DFT results

compound & space group & theory & result \\
\hline
WFe$_{5}$ & No. 189 & HSE06 hybrid DFT & volume of the conventional unit cell 64.19 Å³; number of atoms in the cell 6 \\
BeAsBr & No. 63 & r2SCAN+rVV10 & volume of the conventional unit cell (12 atoms) 261.5 Å³ \\
lanthanum bromide (LaBr$_{3}$) & No. 148 & r2SCAN+D4 & volume of the conventional unit cell (hexagonal axes, Z = 6) 983.3 Å³ \\
Li$_{3}$Ni$_{2}$CoO$_{6}$ & No. 5 & r2SCAN meta-GGA & volume of the conventional unit cell 196.6 Å³; number of atoms in the cell 24 \\
zirconia (ZrO$_{2}$) & No. 137 & DFT-LDA & volume of the conventional unit cell (Z = 2) 64.12 Å³ \\
CsRb2MgBr5 & Immm & r2SCAN+SOC & volume of the conventional unit cell 672.0 Å³; number of atoms in the cell 18 \\
zinc germanium nitride (ZnGeN$_{2}$) & No. 122 & BEEF-vdW & volume of the conventional unit cell (Z = 4) 189.7 Å³ \\
potassium telluride (K$_{2}$Te) & No. 225 & HSE06+D3 & volume of the conventional unit cell 505.7 Å³; number of formula units Z 4; volume per atom 42.14 Å³ \\
ordered Zr$_{0.5}$Ti$_{0.5}$O$_{2}$ & No. 109 & r2SCAN meta-GGA & volume of the conventional unit cell (24 atoms) 278.8 Å³ \\
NaInCl$_{3}$ & No. 146 & r2SCAN+rVV10 & volume of the conventional unit cell (hexagonal axes) 797.1 Å³; number of formula units Z 6; volume per atom 26.57 Å³ \\
gallium tribromide (GaBr$_{3}$) & No. 14 & optB88-vdW & volume of the conventional unit cell (Z = 4) 513.3 Å³ \\
Cu$_{2}$BiGaO$_{4}$ & No. 164 & DFT (PBEsol) & volume of the conventional unit cell 109.2 Å³; number of formula units Z 1 \\